Simulation summary

Within GGA-PBEsol, Ni4FeAl5 in No. 123 is found to have a reflectance at 589 nm of 42.94 %, a refractive index at 589 nm of 2.182, an extinction coefficient at 589 nm of 2.274, a refractive index at 193 nm of 1.859 and an extinction coefficient at 193 nm of 2.408.

Within GGA-PBEsol, Zr2Nb2AlGa in P4/nmm (2 + 2 superlattice) is found to have a reflectance at 589 nm of 49.43 %, a refractive index at 589 nm of 3.289, an extinction coefficient at 589 nm of 2.761, a refractive index at 193 nm of 1.549 and an extinction coefficient at 193 nm of 2.083.

Au6Al in No. 148 was studied in mBEEF, where its reflectance at 589 nm equals 68.40 %, its extinction coefficient at 589 nm equals 3.302, its refractive index at 193 nm equals 1.703 and its extinction coefficient at 193 nm equals 1.574.

Within GGA-PBEsol, W2Pt6CuAg3 in No. 107 is found to have a reflectance at 589 nm of 59.28 %, a refractive index at 589 nm of 3.175, an extinction coefficient at 589 nm of 3.710, a refractive index at 193 nm of 1.463 and an extinction coefficient at 193 nm of 1.848.

MgPd3Cu2 in P-3m1 (+3% biaxial strain in the (10-10) plane) was studied in AM05, where its reflectance at 589 nm equals 60.53 %, its refractive index at 589 nm equals 2.277, its extinction coefficient at 589 nm equals 3.513, its refractive index at 193 nm equals 1.117 and its extinction coefficient at 193 nm equals 1.308.

cobalt sulfarsenide in No. 31 was studied in GGA-PBEsol, where its reflectance at 589 nm equals 51.03 %, its refractive index at 589 nm equals 4.957, its extinction coefficient at 589 nm equals 2.237, its refractive index at 193 nm equals 1.427 and its extinction coefficient at 193 nm equals 1.967.

antiperovskite Sr3SnO in No. 221 (-3% (001) biaxial strain, out-of-plane dimension fixed) was studied in GGA-PBEsol, where its reflectance at 589 nm equals 38.34 %, its refractive index at 589 nm equals 3.329, its extinction coefficient at 589 nm equals 1.690, its refractive index at 193 nm equals 1.001 and its extinction coefficient at 193 nm equals 1.387.

Sn3Te in No. 123 was studied in WC, where its reflectance at 589 nm equals 82.77 %, its refractive index at 589 nm equals 1.757, its extinction coefficient at 589 nm equals 5.760, its refractive index at 193 nm equals 0.824 and its extinction coefficient at 193 nm equals 2.144.

SrO4 in C2/c (+2.4% shear strain between [100] and [010]) was studied in r²SCAN, where its reflectance at 589 nm equals 87.75 %, its refractive index at 589 nm equals 0.041, its extinction coefficient at 589 nm equals 0.499, its refractive index at 193 nm equals 1.584 and its extinction coefficient at 193 nm equals 0.277.

Within GGA-PBEsol, YPd5Se in No. 123 (using the YPd5Te cell parameters) is found to have a reflectance at 589 nm of 53.80 %, a refractive index at 589 nm of 3.090, an extinction coefficient at 589 nm of 3.166, a refractive index at 193 nm of 1.430 and an extinction coefficient at 193 nm of 1.845.

CuAl2-type iron digermanide (uniaxial strain ε = -1.5% along [001]) was studied in r²SCAN, where its reflectance at 589 nm equals 53.50 %, its refractive index at 589 nm equals 3.880, its extinction coefficient at 589 nm equals 3.092, its refractive index at 193 nm equals 1.326 and its extinction coefficient at 193 nm equals 3.034.

Pd5PbP in No. 123 was studied in LDA, where its reflectance at 589 nm equals 61.39 %, its refractive index at 589 nm equals 3.140, its extinction coefficient at 589 nm equals 3.923, its refractive index at 193 nm equals 1.629 and its extinction coefficient at 193 nm equals 1.748.

Sr4CdInSi2 in Pmm2 (1 + 1 superlattice) was studied in GGA-PBEsol, where its reflectance at 589 nm equals 43.49 %, its refractive index at 589 nm equals 2.629, its extinction coefficient at 589 nm equals 2.333, its refractive index at 193 nm equals 0.950 and its extinction coefficient at 193 nm equals 1.625.

NbAg5 in P4/mmm (on the lattice of ZrAg5) was studied in GGA-PBEsol, where its reflectance at 589 nm equals 67.54 %, its refractive index at 589 nm equals 1.747, its extinction coefficient at 589 nm equals 3.739, its refractive index at 193 nm equals 1.064 and its extinction coefficient at 193 nm equals 1.549.

W5V3 in Cmmm was studied in v2-sregTM, where its reflectance at 589 nm equals 58.42 %, its refractive index at 589 nm equals 3.520, its refractive index at 193 nm equals 0.977 and its extinction coefficient at 193 nm equals 3.163.

In3GaP3Sb in No. 8 was studied in GGA-PBEsol, where its reflectance at 589 nm equals 39.86 %, its refractive index at 589 nm equals 4.067, its extinction coefficient at 589 nm equals 1.173, its refractive index at 193 nm equals 0.963 and its extinction coefficient at 193 nm equals 2.370.